lithium-doped Cu2O with a dopant concentration of 10^19.6 cm⁻³, annealed at 900 °C after growth at 990 °C, an anion share of 0.45 and a hydrogen partial pressure of 10^0 bar was studied in HSE06 defect energies in mass-action equilibrium (remark: hydrogen from H2 or its compound with the anion, whichever gives it the lower chemical potential; a lower limit), where its log10 of the solubility per cm³ equals 21.50. Within HSE (33% exact exchange) defect and phase energies in mass action, GaAs grown at 1000 °C (anion share 0.67) with Be at a doping level of 10^20.6 cm⁻³ is found to have a log10 of the solubility per cm³ of 20.12 and a supersaturation of 0.215 eV. MgTe containing 25% CdTe, grown at 900 °C at an anion share of 0.8 and doped with copper (10^17.5 cm⁻³) and indium (10^16.3 cm⁻³) was studied in VASP (PBEsol), where its log10 of the solubility per cm³ equals 19.42 and its supersaturation equals -0.631 eV. a solid solution of 50 mol% GaSb in GaAs, Zn-doped at a level of 10^19.3 cm⁻³, after growth at 550 °C with anion share 0.3 was studied in HSE (33% exact exchange) defect and phase energies with PBEsol corrections in mass action, where its log10 of the solubility per cm³ equals 19.77 and its supersaturation equals -0.173 eV. Within HSE (33% exact exchange) defect and phase energies in mass action, GaAs grown at 1000 °C (anion share 0.5) with Zn at a doping level of 10^19.4 cm⁻³ is found to have a log10 of the solubility per cm³ of 20.24 and a supersaturation of -0.448 eV. zinc-doped CuGaS2 containing 46 mol% CuGaSe2, with a dopant concentration of 10^20.5 cm⁻³, grown at 950 °C with anion and copper shares of 1 and 1 respectively was studied in VASP (PBEsol) (remark: a lower limit), where its log10 of the solubility per cm³ equals 21.50. MgTe, doped with 10^17.95 cm⁻³ Li, grown at 1000 °C with anion share 1 was studied in VASP (PBEsol), where its log10 of the solubility per cm³ equals 21.48 and its supersaturation equals -0.948 eV. InAs–GaAs alloy (47% GaAs) doped with Zn to 10^19.3 cm⁻³, grown at 600 °C, anion share 0.9 and a hydrogen partial pressure of 10^−1 bar, with a post-growth anneal at 400 °C was studied in HSE (33% exact exchange) defect and phase energies with PBEsol corrections in mass action, where its log10 of the solubility per cm³ equals 18.88 and its supersaturation equals 0.150 eV.